BaGdCl<sub>5</sub> in C2/c, #15 | r2SCAN+rVV10 | nearest neighbours (Gd–Cl) 2.73 Å | nearest neighbours (Ba–Cl) 3.17 Å
La<sub>4</sub>Fe<sub>3</sub>C<sub>5</sub> in C2/m, #12 | DFT-r2SCAN | nearest neighbours (C–C) 1.35 Å | nearest neighbours (Fe–C) 1.87 Å | nearest neighbours (La–C) 2.54 Å
Ca3Pd2Zn2P4 in P-3m1 | DFT-r2SCAN | nearest neighbours (Pd–P) 2.34 Å | nearest neighbours (Zn–P) 2.44 Å | nearest neighbours (Ca–P) 2.95 Å | nearest neighbours (Ca–Pd) 3.13 Å
Y<sub>4</sub>CN in Imma, #74 | DFT-r2SCAN | nearest neighbours (Y–N) 2.46 Å | nearest neighbours (Y–C) 2.47 Å
C<sub>14</sub>H<sub>11</sub>FN<sub>2</sub>O<sub>3</sub> in Cc, #9 | r2SCAN+rVV10 | nearest neighbours (H–O) 1.00 Å | nearest neighbours (C–H) 1.08 Å | nearest neighbours (C–O) 1.24 Å | nearest neighbours (N–N) 1.26 Å | nearest neighbours (C–F) 1.34 Å | nearest neighbours (C–C) 1.38 Å
strontium molybdenum trioxide (SrMoO<sub>3</sub>) in C2/m, #12 | r2SCAN+U | nearest neighbours (Mo–O) 1.98 Å | nearest neighbours (Sr–O) 2.52 Å
LiIrCdH<sub>6</sub> in F-43m, #216 | DFT-r2SCAN | nearest neighbours (Ir–H) 1.66 Å | nearest neighbours (Cd–H) 2.40 Å | nearest neighbours (Li–H) 2.40 Å
usovite-type Ba<sub>2</sub>CaCuCr<sub>2</sub>F<sub>14</sub> | r2SCAN+U | nearest neighbours (Cu–F) 1.87 Å | nearest neighbours (Cr–F) 1.89 Å | nearest neighbours (Ca–F) 2.26 Å | nearest neighbours (Ba–F) 2.66 Å
MgZnPdO4 in Imma | DFT-r2SCAN | nearest neighbours (Zn–O) 1.91 Å | nearest neighbours (Pd–O) 2.01 Å | nearest neighbours (Mg–O) 2.03 Å
HgGeSe in Pmn2<sub>1</sub>, #31 | r2SCAN+rVV10 | nearest neighbours (Ge–Se) 2.55 Å | nearest neighbours (Hg–Ge) 3.24 Å
ZrFe<sub>4</sub>Zn in F-43m, #216 | DFT-r2SCAN | nearest neighbours (Fe–Fe) 2.44 Å | nearest neighbours (Zr–Fe) 2.86 Å | nearest neighbours (Fe–Zn) 2.87 Å
Sr<sub>2</sub>In<sub>5</sub>Sn<sub>4</sub> in C2/m, #12 | DFT-r2SCAN | nearest neighbours (In–Sn) 2.95 Å | nearest neighbours (Sr–Sn) 3.36 Å